First-principles data

We ran r2SCAN on FeTa3S6 (P6322) and found that its states at the Fermi level per eV per atom of its element (Fe 3d) is 0.73, its states at the Fermi level per eV per atom of its element (Ta 5d) is 0.60 and its states at the Fermi level per eV per atom of its element (S 3p) is 0.087. When Fe2Ni (Immm) is calculated with r2SCAN, the states at the Fermi level per eV per atom of its element (Fe 3d) is 0.43 and the states at the Fermi level per eV per atom of its element (Ni 3d) is 0.40. We ran r2SCAN on the calcium gallium silicide CaGaSi (P63/mmc) and found that its states at the Fermi level per eV per atom of its element (Ca 3d) is 0.43, its states at the Fermi level per eV per atom of its element (Ga 4s) is 0.031, its states at the Fermi level per eV per atom of its element (Ga 4p) is 0.24 and its states at the Fermi level per eV per atom of its element (Si 3p) is 0.16. We ran r2SCAN on LaNi3Pt2 intermetallic (Cmmm) and found that its states at the Fermi level per eV per atom of its element (La 5d) is 0.22, its states at the Fermi level per eV per atom of its element (La 4f) is 0.047, its states at the Fermi level per eV per atom of its element (Ni 3d) is 0.78 and its states at the Fermi level per eV per atom of its element (Pt 5d) is 0.33.